First-principles data

HSE06 gives a pair made of silicon-site phosphorus and nitrogen-site oxygen (PSi–ON) in β-silicon nitride (remark: some electrons of O_N–P_Si(-4) may be the host's own; O_N–P_Si(-4) may not be converged; shallow levels aren't counted) a minimum stable charge of -4 e.
HSE06 predicts that a pair made of oxygen-site sulfur and zinc-site sodium (SO–NaZn) in B4 zinc oxide (remark: shallow levels aren't counted) has a minimum stable charge of -1 e.